Calculations on the cadmium zinc selenide Cd2ZnSe3 (space group Imm2) with r²SCAN with spin–orbit coupling yield an intrinsic conductivity per unit relaxation time (σ/τ) at T = 600 K of 5.9e-05 ×10¹⁸ per Ω m s and an intrinsic conductivity per unit relaxation time (σ/τ) at T = 900 K of 0.0045 ×10¹⁸ per Ω m s.
Calculations on ZrNbZn6 intermetallic (space group P4/mmm) with r2SCAN yield a nearest-neighbour bond length d(Nb–Zn) of 2.76 angstrom, a NN Zn–Zn separation of 2.76 angstrom and a nearest-neighbour bond length d(Zr–Zn) of 2.81 angstrom.
With r²SCAN+rVV10, we obtain for copper germanium telluride (Cu2GeTe3) (space group Fdd2) a Ge-site Vzz of -5.28 ×10²¹ V/m², a germanium electric field gradient (EFG) asymmetry parameter of 0.80, a magnitude of e²qQ/h at the Ge site of 25.0 MHz and a highest zero-field quadrupole resonance frequency of the Ge nuclei of 3.95 MHz.
With r2SCAN, we obtain for the magnesium manganese titanium sulfide Mg2MnTi3S8 (space group R-3m) a Js of 0.29 T and a spin polarization at the Fermi level of 100 %.
With r²SCAN+rVV10, we obtain for the barium plutonium sulfide BaPuS3 (space group Pnma) an electron effective mass along [100] of 4.6 m_e, an electron effective mass along [001] of 6.3 m_e and an electron mass parallel to the b-axis of 6.8 m_e.
With r2SCAN, we obtain for ScRu3Sn2 intermetallic (space group P-3m1) a mean Bader charge on scandium atoms of 1.55 e, a mean Bader charge on ruthenium atoms of -0.84 e and a mean Bader charge on tin atoms of 0.49 e.
With r²SCAN+rVV10 shifted to the HSE06 gap, we obtain for C12H16N2O4 (space group P21/c) a refractive index in the long-wavelength limit of 1.73, a high-frequency dielectric constant of 2.99, a real part of the complex refractive index at 589 nm of 1.77, a Δn (long-wavelength limit) of 0.306, an optical anisotropy Δn (589 nm) of 0.355 and a constringence of 24.
With PBEsol, we obtain for kesterite Ag2ZnSnTe4 (+2.25% equibiaxial strain in (001), other strain components zero) a minimum optical phonon frequency ω_min at the Γ point (imaginary modes negative) of 34.49 1/cm.
Calculations on a random alloy of LaNi0.5Fe0.5O3 (space group R-3c) with r²SCAN+U (remark: The cell didn't keep the structure that is given, since the atoms of one kind of site moved 0.15 Å together, so its values are those of a distorted form; One of its two starts of the spins gave no result, and may have been far lower, so its energies are only upper limits) yield an average Ni–O bond length of 1.98 angstrom and an average Fe–O bond length of 1.97 angstrom.
Calculations on Mg3SbN(100) (space group Pm-3m) with r2SCAN yield a surface ionization energy of 4.8 eV.
With r2SCAN, we obtain for AgCrZrS4 (space group P2/m) (at 300 K) a κL ∥ a (within one 100 nm grain) of 1.0 W m⁻¹ K⁻¹, a lattice contribution to the thermal conductivity along b within one grain of size 100 nm of 2.2 W m⁻¹ K⁻¹ and a grain-interior phonon thermal conductivity parallel to c at 100 nm grain size of 0.43 W m⁻¹ K⁻¹.
With PBEsol+DMFT, we obtain for Fe5PtPdNi (space group Amm2) (-0.5% biaxial strain in the (001) plane) a calculated bandgap energy of 0.0 eV.
Calculations on K2CeTeO6 (space group Fm-3m) with r²SCAN with spin–orbit coupling yield a spin-orbit splitting energy Δ0 of the valence band of 0.018 eV, an energy separation of the spin-split valence bands of 0.00 meV, a valence-band spin-splitting coefficient α of 0.00 eV Å, a spin-orbit-induced spin splitting in the conduction band of 0.00 meV and a spin-splitting strength α in the conduction band of 0.00 eV Å.
Calculations on C15 TaCo2 with r2SCAN yield a magnetic moment of 1.0 μB/atom.
Calculations on Ga2PSb (space group R3m) (uniaxial strain ε = +2.4% along [0001]) with PBEsol yield a V/N of 25 Å³/atom.
Calculations on Cu2AuSn intermetallic (space group Ama2) with r2SCAN yield a V/N of 16 Å³/atom.
Calculations on Mg2CrBr6 (space group C2/m) with r²SCAN+U+rVV10 yield a maximum local spin magnetic moment μ_spin within a sphere of 3.58 Bohr magnetons.
Calculations on CaSi7P10 (space group P1) with r2SCAN yield a calculated bandgap energy of 1.2 eV.
Calculations on In4TeS3 (space group C2/m) (Cm configuration, 50% heteroatomic pairs) with PBEsol (remark: doubtful: it relaxed to a cell whose proportions differ from the given one's by over 8%) yield a direction-averaged hole mass mh (harmonic mean) of 0.350 m_e and an energy relative to the ordered Pm structure of -0.990 meV atom⁻¹.
With r2SCAN, we obtain for ScWIr6 intermetallic (space group P4/mmm) a reflectance at a wavelength of 450 nm of 64 %, a reflectance at a wavelength of 550 nm of 63 %, a reflectance at a wavelength of 633 nm of 59 % and a reflectance at a wavelength of 650 nm of 58 %.
With r²SCAN+rVV10, we obtain for SnBSe3 (space group P1) a m*_DOS (electrons) of 1.7 m_e, an effective density of states for electrons at room temperature of 5.7e+19 cm^-3, an energy separation between the two lowest conduction bands of 1.11 eV, a hole effective mass of 0.61 m_e, a hole density-of-states effective mass of 1.4 m_e and an effective density of states at the valence band edge at room temperature of 4.1e+19 cm^-3.
With r2SCAN, we obtain for Mn5Ga6 (space group C2/m) a nearest-neighbour bond length d(Mn–Ga) of 2.61 angstrom.
With HISS, we obtain for pyrite-type silicon diarsenide (using the r²SCAN-relaxed structure) a calculated bandgap energy of 0.0 eV.
Calculations on the gadolinium manganese iron silicide GdMnFeSi2 (space group I-4m2) with HSE06 yield a magnetic moment of 2.7 μB/atom.
Calculations on Mg3Zn2S3Se2 (space group R3m) (-0.75% uniaxial strain along [1-100]) with r2SCAN yield a calculated smallest direct gap of 2.607 eV.
Calculations on trinickel boride (Ni3B) (space group Cmcm) with r2SCAN yield a single-axis rms displacement u_rms (Ni, 0 K) of 0.040 angstrom and a single-axis rms displacement u_rms (B, 0 K) of 0.062 angstrom.
Calculations on La12Co2Ir5 intermetallic (space group C2/m) with r2SCAN yield a bare plasma frequency ωpl of 2.05 eV, a Fermi-surface rms average of vF of 2.39 ×10⁵ m/s, a ρλ of 30.1 ×10⁻¹⁶ Ω m², a lowest plasma frequency ωp of 1.78 eV, a maximum Drude plasma frequency of 2.27 eV and a resistivity × MFP along the best axis of 25.7 ×10⁻¹⁶ Ω m².
With HSE06, we obtain for the point defect W_i in w-aluminium nitride (remark: further charges may be stable) a (+1/0) charge transition level above the VBM of 3.79 eV and a (+1/0) charge transition level below the CBM of 1.81 eV.
Calculations on Zr2CAs (space group P63/mmc) (on the lattice of Ti2CAs) with rev-vdW-DF2 yield an electronic density of states near the Fermi level (within about 0.2 eV) of 0.494 states/eV per atom.
With HSE06, we obtain for the scandium titanium nitride ScTi3N4 (space group P63/mmc) (using the YTi3N4 cell parameters) an electronic density of states near the Fermi level (within about 0.4 eV) of 0.314 states/eV per atom.
Calculations on the zirconium iron selenide Zr6FeSe2 (space group P-62m) with MACE-MPA-0 (machine-learned potential) yield a formation enthalpy of -0.7 eV per atom.
With r2SCAN, we obtain for VMo2Al intermetallic (space group Ama2) a modulus of elasticity in shear of 115 GPa, an elastic modulus (E) of 293 GPa, a Poisson ratio of 0.28, a theoretical density of 7.66 g/cm³, a bulk modulus (K) of 217 GPa and an elastic anisotropy (universal index) of 0.19.